Task: estimate the r2SCAN meta-GGA result for wurtzite-stannite Cu2CdGeS4.
Answer: field gradient Vzz (Cu) 1.43 ×10²¹ V/m², field gradient's asymmetry (Cu) 0.94, quadrupole coupling size (Cu) 7.58 MHz, highest NQR line (Cu) 4.31 MHz, field gradient Vzz (Cd) 2.21 ×10²¹ V/m² and field gradient's asymmetry (Cd) 0.20

Q: What does r2SCAN meta-GGA give for K1 Np1 O5 Sr2 [Immm]?
A: The energy above hull is 50 meV/atom, the cohesive energy is 5.54 eV/atom, the density is 5.53 g/cm³ and the formation energy with spin-orbit coupling is -2.991 eV/atom.

Task: estimate the r2SCAN meta-GGA result for Ca4 Ga1 Ru1 [C2/c].
Answer: absorption of a small sphere in water (400 to 700 nm) 24 μm²/μm³ and absorption of a small sphere in water (700 to 1350 nm) 5.8 μm²/μm³

Task: estimate the r²SCAN+U result for Cd1 Cr1 F6 K1 [P-31c].
Answer: site moments (Cr) 2.42 μB

Q: What does r2SCAN meta-GGA give for Br1 Na1 O3 [P213] (at a temperature of 300 K)?
A: The frequency below which heat is carried (50%) is 40 cm-1 and the frequency below which heat is carried (90%) is 87 cm-1.

Task: estimate the MACE-MPA-0 (machine-learned potential) result for Ga2 Hf1 Mg1 O6 [R3].
Answer: shear modulus (Hill average) 70.35 GPa, Young's modulus (Hill average) 183.9 GPa, elastic constant C11 285.9 GPa, elastic constant C12 133.7 GPa, elastic constant C13 89.35 GPa and elastic constant C33 244.4 GPa

Q: What does r2SCAN meta-GGA give for Ni8 Rh1 Se8 [Fm-3m]?
A: The states at the Fermi level per eV per atom of its element (Ni 3d) is 0.94, the states at the Fermi level per eV per atom of its element (Rh 4d) is 0.79 and the states at the Fermi level per eV per atom of its element (Se 4p) is 0.60.

Task: estimate the HSE06 hybrid DFT result for interstitial H in beta-ZnP2 [P21/c].
Answer: transition level above valence band (+1/-1) 0.90 eV and transition level below conduction band (+1/-1) 0.53 eV

Task: estimate the r2SCAN meta-GGA result for Au4 Ca3 In4 [Immm].
Answer: colour CIELAB (L*) 78, colour CIELAB (a*) 2, colour CIELAB (b*) 0.00 and colour CIELAB (C*) 2

Q: What does r2SCAN meta-GGA give for olivine Li2ZnBr4?
A: The bulk modulus is 21 GPa.

Task: estimate the r²SCAN+rVV10 result for Hf1 Te4 V1 [P2/m].
Answer: magnetisation 0.10 T and spin polarisation at Fermi level 51 %

Task: estimate the r2SCAN meta-GGA result for Gd1 Ru2 Si1 [Cmcm] (remark: the magnetic order is undecided).
Answer: largest atomic moment 7.07 μB, magnetisation 1.18 T, size of the spin polarisation at Fermi level 1 % and lead of parallel spins over the best other order 1 meV per magnetic atom

Q: What does r2SCAN meta-GGA give for Ba3 Cu2 O5 [Immm] (at a temperature of 300 K)?
A: The frequency below which heat is carried in 100 nm grains (50%) is 76 cm-1 and the frequency below which heat is carried in 100 nm grains (90%) is 242 cm-1.

Q: What does r2SCAN meta-GGA give for Ce1 N4 Na2 Np1 [P2/m]?
A: The mean Bader basin volume (Na) is 9.1 Å³, the mean Bader basin volume (Ce) is 17.3 Å³, the mean Bader basin volume (Np) is 15.8 Å³ and the mean Bader basin volume (N) is 17.1 Å³.

Q: What does r²SCAN+rVV10 give for non-crystalline Te-Ge-Se (39 at.% Ge and 21 at.% Se, balance Te) (remark: a learned potential made the glass)?
A: The density is 5.104 g/cm³, the Young's modulus is 25.393 GPa, the mean coordination is 2.777, the mean bond length is 2.572 Å and the formation energy is -0.028 eV/atom.

Task: estimate the r²SCAN+rVV10 result for Ag3 Ba2 Bi4 Sn1 [P-4m2].
Answer: states at Fermi level with spin-orbit coupling 0.24 per eV per atom